Calculated properties

1. alpha-tungsten(VI) oxide (P4/nmm, #129): MACE-MPA-0 (machine-learned potential) conventional cell volume 115.7 Å³, number of atoms in the cell 8
2. Sc3SbSe6 (C2/m): r²SCAN+rVV10 conventional cell volume 508.2 Å³, number of atoms in the cell 20